Calculated properties

* C5H6N4OS (space group C2/c, #15): r2SCAN+rVV10 energy above hull (E_hull) 126 meV per atom, cohesive energy per atom 4.78 eV per atom, calculated density 1.66 g/cm³
* TaNiAs2 (space group P-3m1, #164): DFT-r2SCAN interband part of Im ε(ω) at a photon energy of 3 eV 14, interband part of Im ε(ω) at a photon energy of 5 eV 11